According to r²SCAN+U, Ba2CoTaO6 (I4/mmm) has an average partial charge on barium by Bader partitioning of 1.59 e, an average partial charge on cobalt by Bader partitioning of 1.75 e, an average partial charge on tantalum by Bader partitioning of 2.94 e and an average partial charge on oxygen by Bader partitioning of -1.31 e.
According to r²SCAN, Be<sub>2</sub>PtCo (Fm-3m, No. 225) has an average partial charge on cobalt by Bader partitioning of -0.42 e, an average partial charge on platinum by Bader partitioning of -2.78 e and an average partial charge on beryllium by Bader partitioning of 1.60 e.